| compound | space group | method | remark | magnetic moment [μB/formula unit] |
|---|---|---|---|---|
| orthorhombic SrNiF<sub>4</sub> | Cmc2<sub>1</sub> | LDA | not the ground state | 2.00 |
| monoclinic La<sub>4</sub>Pd<sub>2</sub>ThTe<sub>8</sub> | C2 | r2SCAN+rVV10 | - | 0.00 |
| tetragonal MgV<sub>2</sub>Rh<sub>4</sub>Pd<sub>5</sub> | P4/mmm | r2SCAN | - | 0.00 |
| monoclinic Cs<sub>2</sub>TlBiBr<sub>6</sub> | P2<sub>1</sub>/c | r2SCAN+rVV10 | - | 0.00 |
| tetragonal Fe<sub>5</sub>Ni | P4/mmm | LDA | not the ground state | 12.34 |
| rhombohedral Ag<sub>6</sub>CoF<sub>12</sub> | R-3 | r2SCAN | - | 3.00 |
| triclinic Ta<sub>7</sub>(P<sub>2</sub>O<sub>7</sub>)<sub>8</sub> | P-1 | r2SCAN | - | 3.00 |
| YFeO3 | P63/mmc | SCAN | not the ground state | 5.00 |
| NaPdAg | F-43m | r2SCAN | - | 0.00 |
| trigonal InSiS<sub>3</sub> | P-31m | r2SCAN | - | 0.00 |
| tetragonal Ni<sub>6</sub>Co<sub>8</sub>AlRu | I4/mmm | SOGGA | another spin order may be lower | 14.85 |
| orthorhombic Ga<sub>2</sub>SnGeS<sub>6</sub> | Fdd2 | r2SCAN+rVV10 | - | 0.00 |
| monoclinic CaMnAl<sub>2</sub>O<sub>6</sub> | C2/c | r2SCAN+U | the magnetic order is undecided | 3.0 |
| rhombohedral Ba<sub>24</sub>Nb<sub>15</sub>SbO<sub>64</sub> | R3m | r2SCAN | - | 0.00 |
| half-Heusler TiNiSb | - | MS2 | - | 0.00 |
| trigonal ScAl<sub>2</sub>Ge<sub>2</sub> | P-3m1 | r2SCAN | - | 0.00 |
| tetragonal Na<sub>2</sub>CaO | P4/nmm | r2SCAN | - | 0.00 |
| orthorhombic Mo<sub>2</sub>Ir | Cmcm | r2SCAN+rVV10 | - | 0.00 |
| C30H28Cu2N6O12 | P-1 | r2SCAN+rVV10 | - | 0.00 |
| Au5Sn4Sb | R-3m | r2SCAN | - | 0.00 |
| orthorhombic NaSnAsTe | Pca2<sub>1</sub> | r2SCAN | - | 0.00 |
| NiAs-type BeTe | P6<sub>3</sub>/mmc | r2SCAN | - | 0.00 |
| orthorhombic NaAg<sub>3</sub>O<sub>2</sub> | Ibam | r2SCAN | - | 0.00 |
| AgIn | Cmcm | r2SCAN+rVV10 | - | 0.00 |